According to r2SCAN, orthorhombic Ba2In2O5 has a Cv(50 K) of 50.4 J/(mol K), a Cv(100 K) of 108.0 J/(mol K), a Cv(200 K) of 167.4 J/(mol K), a Cv(298 K) of 192.6 J/(mol K), a Cv(600 K) of 215.1 J/(mol K) and a Cv(1000 K) of 221.4 J/(mol K). At the r²SCAN+rVV10 level, monoclinic Cs2CaThTe4 in P2/m shows a Cv(50 K) of 121.6 J/(mol K), a Cv(100 K) of 171.2 J/(mol K), a Cv(200 K) of 191.2 J/(mol K), a Cv(298 K) of 196.0 J/(mol K), a Cv(600 K) of 198.4 J/(mol K) and a Cv(1000 K) of 199.2 J/(mol K). According to r2SCAN, Zr4CuP in P4/mcc has a Cv(50 K) of 37.8 J/(mol K), a Cv(100 K) of 94.2 J/(mol K), a Cv(200 K) of 130.8 J/(mol K), a Cv(298 K) of 140.4 J/(mol K), a Cv(600 K) of 147.6 J/(mol K) and a Cv(1000 K) of 148.8 J/(mol K). According to r2SCAN, marcasite-type RuP2 has a Cv(50 K) of 4.5 J/(mol K), a Cv(100 K) of 22.2 J/(mol K), a Cv(200 K) of 50.1 J/(mol K), a Cv(298 K) of 61.8 J/(mol K), a Cv(600 K) of 71.1 J/(mol K) and a Cv(1000 K) of 73.5 J/(mol K). At the r2SCAN level, tetragonal Cu4TiTe4 in I-42m shows a Cv(50 K) of 89.1 J/(mol K), a Cv(100 K) of 162.0 J/(mol K), a Cv(200 K) of 204.3 J/(mol K), a Cv(298 K) of 215.1 J/(mol K), a Cv(600 K) of 222.3 J/(mol K) and a Cv(1000 K) of 223.2 J/(mol K). At the r²SCAN+rVV10 level, monoclinic Sr6TeSe3S2 in C2/m shows a Cv(50 K) of 120 J/(mol K), a Cv(100 K) of 224 J/(mol K), a Cv(200 K) of 277 J/(mol K), a Cv(298 K) of 289 J/(mol K), a Cv(600 K) of 296 J/(mol K) and a Cv(1000 K) of 299 J/(mol K). According to r²SCAN+rVV10, monoclinic GeOSe in P2_1/c has a Cv(50 K) of 19.8 J/(mol K), a Cv(100 K) of 36.3 J/(mol K), a Cv(200 K) of 54.0 J/(mol K), a Cv(298 K) of 61.8 J/(mol K), a Cv(600 K) of 70.5 J/(mol K) and a Cv(1000 K) of 73.2 J/(mol K). According to r2SCAN, cubic Y3Al5S12 in Ia-3d has a Cv(50 K) of 76 J/(mol K), a Cv(100 K) of 220 J/(mol K), a Cv(200 K) of 378 J/(mol K), a Cv(298 K) of 436 J/(mol K), a Cv(600 K) of 482 J/(mol K) and a Cv(1000 K) of 492 J/(mol K). In experiments on YF3 (Pnma), the heat capacity is 86.9 J/(mol K) (298 K). At the r2SCAN level, cubic YF3 in Pm-3m shows a Cv(50 K) of 28.0 J/(mol K), a Cv(100 K) of 54.0 J/(mol K), a Cv(200 K) of 77.6 J/(mol K), a Cv(298 K) of 87.6 J/(mol K), a Cv(600 K) of 96.4 J/(mol K) and a Cv(1000 K) of 98.4 J/(mol K). At the r2SCAN level, Sr3LaNb3O12 in R3 shows a Cv(50 K) of 76 J/(mol K), a Cv(100 K) of 182 J/(mol K), a Cv(200 K) of 312 J/(mol K), a Cv(298 K) of 376 J/(mol K), a Cv(600 K) of 443 J/(mol K) and a Cv(1000 K) of 462 J/(mol K). According to r²SCAN+rVV10, tetragonal CsNaS in P4/nmm has a Cv(50 K) of 31.2 J/(mol K), a Cv(100 K) of 54.3 J/(mol K), a Cv(200 K) of 68.4 J/(mol K), a Cv(298 K) of 71.7 J/(mol K), a Cv(600 K) of 74.1 J/(mol K) and a Cv(1000 K) of 74.4 J/(mol K). At the r²SCAN+rVV10 level, TmOI in P4/nmm shows a Cv(50 K) of 26.4 J/(mol K), a Cv(100 K) of 42.9 J/(mol K), a Cv(200 K) of 57.9 J/(mol K), a Cv(298 K) of 65.4 J/(mol K), a Cv(600 K) of 72.0 J/(mol K) and a Cv(1000 K) of 73.8 J/(mol K). Measurements on Mn3ZnC (Pm-3m) find a heat capacity of 140.2 J/(mol K) (302 K). At the r2SCAN level, cubic Mn3ZnC in Pm-3m shows a Cv(50 K) of 24.0 J/(mol K), a Cv(100 K) of 61.5 J/(mol K), a Cv(200 K) of 92.0 J/(mol K), a Cv(298 K) of 105.0 J/(mol K), a Cv(600 K) of 118.5 J/(mol K) and a Cv(1000 K) of 122.5 J/(mol K). At the r²SCAN+U level, ZnNiAlO4 in C2/c shows a Cv(50 K) of 9.1 J/(mol K), a Cv(100 K) of 35.7 J/(mol K), a Cv(200 K) of 90.3 J/(mol K), a Cv(298 K) of 123.9 J/(mol K), a Cv(600 K) of 158.9 J/(mol K) and a Cv(1000 K) of 168.7 J/(mol K). At the r²SCAN+rVV10 level, orthorhombic Sr2ZnAsP in Cmc2_1 shows a Cv(50 K) of 43.5 J/(mol K), a Cv(100 K) of 86.0 J/(mol K), a Cv(200 K) of 112.5 J/(mol K), a Cv(298 K) of 119.0 J/(mol K), a Cv(600 K) of 123.0 J/(mol K) and a Cv(1000 K) of 124.0 J/(mol K). Measurements on MgWO4 (P2/c) find a heat capacity of 109.08 J/(mol K) (298.15 K, low-temperature calorimetry). According to r²SCAN+rVV10, monoclinic MgWO4 in C2/c has a Cv(50 K) of 15.6 J/(mol K), a Cv(100 K) of 42.0 J/(mol K), a Cv(200 K) of 84.0 J/(mol K), a Cv(298 K) of 107.4 J/(mol K), a Cv(600 K) of 135.0 J/(mol K) and a Cv(1000 K) of 144.0 J/(mol K). Measurements on CuSO4 (Pnma) find a heat capacity of 100 J/(mol K) (291 K). According to r²SCAN+rVV10, monoclinic CuSO4 in P2_1/m has a Cv(50 K) of 22.8 J/(mol K), a Cv(100 K) of 46.8 J/(mol K), a Cv(200 K) of 78.0 J/(mol K), a Cv(298 K) of 99.0 J/(mol K), a Cv(600 K) of 129.6 J/(mol K) and a Cv(1000 K) of 141.0 J/(mol K). At the r2SCAN level, monoclinic BeAs2 in P2_1/c shows a Cv(50 K) of 12.9 J/(mol K), a Cv(100 K) of 31.2 J/(mol K), a Cv(200 K) of 51.9 J/(mol K), a Cv(298 K) of 61.8 J/(mol K), a Cv(600 K) of 71.1 J/(mol K) and a Cv(1000 K) of 73.5 J/(mol K). According to r²SCAN+rVV10, Cu2ZnGeTe4 in I-4 has a Cv(50 K) of 81.6 J/(mol K), a Cv(100 K) of 145.6 J/(mol K), a Cv(200 K) of 183.2 J/(mol K), a Cv(298 K) of 192.0 J/(mol K), a Cv(600 K) of 197.6 J/(mol K) and a Cv(1000 K) of 199.2 J/(mol K). According to r2SCAN, orthorhombic BaZnTe2O7 in Ama2 has a Cv(50 K) of 44 J/(mol K), a Cv(100 K) of 100 J/(mol K), a Cv(200 K) of 174 J/(mol K), a Cv(298 K) of 213 J/(mol K), a Cv(600 K) of 255 J/(mol K) and a Cv(1000 K) of 267 J/(mol K). According to r2SCAN, tetragonal SrMn2AsP in I4mm has a Cv(50 K) of 38.0 J/(mol K), a Cv(100 K) of 78.0 J/(mol K), a Cv(200 K) of 108.5 J/(mol K), a Cv(298 K) of 117.0 J/(mol K), a Cv(600 K) of 122.5 J/(mol K) and a Cv(1000 K) of 124.0 J/(mol K). At the r²SCAN+U level, trigonal K3U2ZrO9 in P3m1 shows a Cv(50 K) of 69 J/(mol K), a Cv(100 K) of 176 J/(mol K), a Cv(200 K) of 279 J/(mol K), a Cv(298 K) of 320 J/(mol K), a Cv(600 K) of 357 J/(mol K) and a Cv(1000 K) of 368 J/(mol K). At the r²SCAN+rVV10 level, cubic ordered Cd0.25Zn0.75Te in P-43m shows a Cv(50 K) of 22.2 J/(mol K), a Cv(100 K) of 38.0 J/(mol K), a Cv(200 K) of 46.4 J/(mol K), a Cv(298 K) of 48.2 J/(mol K), a Cv(600 K) of 49.4 J/(mol K) and a Cv(1000 K) of 49.8 J/(mol K). According to r2SCAN, hexagonal SrCdOS in P6_3mc has a Cv(50 K) of 29.2 J/(mol K), a Cv(100 K) of 55.6 J/(mol K), a Cv(200 K) of 81.2 J/(mol K), a Cv(298 K) of 90.0 J/(mol K), a Cv(600 K) of 97.2 J/(mol K) and a Cv(1000 K) of 98.8 J/(mol K).